Simulation summary

At the HSE06+D3 level, MoSi2-type Al2Os shows a conventional cell volume of 79.38 Å³, a number of formula units Z of 2 and a volume per atom of 13.23 Å³.

At the r2SCAN level, tetragonal Pd6ScTa [P4/mmm, #123] shows a volume of the conventional unit cell of 123.2 Å³ and a number of atoms in the cell of 8.